Simulation summary

We ran r2SCAN with HSE06 band edges on La_Ca in titanite (CaTiSiO5) [C2/c, monoclinic] (remark: further charges may be stable) and found that its zero-phonon line energy E_ZPL for capture of a hole by the defect with charge 0 is 3.93 eV, its Franck–Condon relaxation energy on hole trapping by the 0 charge state is 0.94 eV, its mean phonon energy Eph for capture of a hole by the 0 charge state is 94 meV, its Huang–Rhys factor S (lower bound, hole capture, q = 0) is 10.0, its ΔEb (classical, nonradiative hole capture, q = 0) is 2.39 eV and its peak photon energy emitted if hole capture by the 0 charge state is radiative is 3.00 eV.
When F on Se's site in Ba2B4Se13 [P21/c] (site 4e at 0.46 0.23 0.94) is calculated with r2SCAN with HSE06 band edges, the ZPL energy for electron capture by the 0 charge state is 1.35 eV, the lattice relaxation energy for electron capture by the 0 charge state is 0.63 eV, the average phonon energy ⟨ħω⟩ for electron trapping at a defect of charge 0 is 27 meV, the Huang–Rhys factor (lower bound) for electron capture in the 0 charge state is 23.0, the classical ΔEb for nonradiative electron capture at charge 0 is 0.21 eV and the PL peak position for radiative electron capture by the 0 charge state is 0.72 eV.
We ran r2SCAN with HSE06 band edges on Mg_Tm in RbTmO2 [R-3m, rhombohedral] and found that its ZPL energy for electron capture by the 0 charge state is 4.00 eV, its lattice relaxation energy for electron capture by the 0 charge state is 1.23 eV, its average phonon energy ⟨ħω⟩ for electron trapping at a defect of charge 0 is 46 meV, its Huang–Rhys factor (lower bound) for electron capture in the 0 charge state is 26.9, its classical ΔEb for nonradiative electron capture at charge 0 is 1.56 eV and its PL peak position for radiative electron capture by the 0 charge state is 2.77 eV.
When Ce_Li in Li3BS3 [Pnma, orthorhombic] (on the 8d position, fractional coordinates 0.17, 0.51, 0.6) is calculated with r2SCAN with HSE06 band edges, the zero-phonon line energy E_ZPL for capture of a hole by the defect with charge +1 is 2.29 eV, the Franck–Condon relaxation energy on hole trapping by the +1 charge state is 1.15 eV, the mean phonon energy Eph for capture of a hole by the +1 charge state is 44 meV, the ΔEb (classical, nonradiative hole capture, q = +1) is 0.28 eV, the peak photon energy emitted if hole capture by the +1 charge state is radiative is 1.13 eV and the emission bandwidth at room temperature for hole capture by a center of charge +1 is 0.64 eV.
When Ru_Ga in zinc blende GaAs is calculated with r2SCAN with HSE06 band edges, the ZPL energy for electron capture by the +1 charge state is 0.79 eV, the lattice relaxation energy for electron capture by the +1 charge state is 0.20 eV, the average phonon energy ⟨ħω⟩ for electron trapping at a defect of charge +1 is 22 meV, the Huang–Rhys factor (lower bound) for electron capture in the +1 charge state is 9.4 and the PL peak position for radiative electron capture by the +1 charge state is 0.59 eV.
When Ce_Na in antifluorite Na2S [Fm-3m, cubic] is calculated with r2SCAN with HSE06 band edges (remark: further charges may be stable), the zero-phonon line energy E_ZPL for capture of a hole by the defect with charge +1 is 2.50 eV, the Franck–Condon relaxation energy on hole trapping by the +1 charge state is 0.38 eV, the mean phonon energy Eph for capture of a hole by the +1 charge state is 34 meV, the Huang–Rhys factor S (lower bound, hole capture, q = +1) is 11.2, the ΔEb (classical, nonradiative hole capture, q = +1) is 2.97 eV and the peak photon energy emitted if hole capture by the +1 charge state is radiative is 2.12 eV.
We ran r2SCAN+rVV10 with HSE06 band edges on As on In's site in InAl2As3 [Cc] and found that its ZPL energy for electron capture by the +1 charge state is 1.18 eV, its lattice relaxation energy for electron capture by the +1 charge state is 0.19 eV, its average phonon energy ⟨ħω⟩ for electron trapping at a defect of charge +1 is 29 meV, its Huang–Rhys factor (lower bound) for electron capture in the +1 charge state is 6.7, its classical ΔEb for nonradiative electron capture at charge +1 is 1.24 eV and its PL peak position for radiative electron capture by the +1 charge state is 0.98 eV.
When O_P in Sr3Al2P4 [C2/c, monoclinic] (8f (0.16, 0.08, 0.58)) is calculated with r2SCAN with HSE06 band edges, the zero-phonon line energy E_ZPL for capture of a hole by the defect with charge 0 is 1.74 eV, the Franck–Condon relaxation energy on hole trapping by the 0 charge state is 1.01 eV, the mean phonon energy Eph for capture of a hole by the 0 charge state is 24 meV, the ΔEb (classical, nonradiative hole capture, q = 0) is 0.14 eV, the peak photon energy emitted if hole capture by the 0 charge state is radiative is 0.74 eV and the emission bandwidth at room temperature for hole capture by a center of charge 0 is 0.56 eV.